Within DFT-r2SCAN, the potassium aluminum molybdenum oxide KAlMo2O8 (space group No. 164) is found to have a calculated E_g (direct) of 4.36 eV.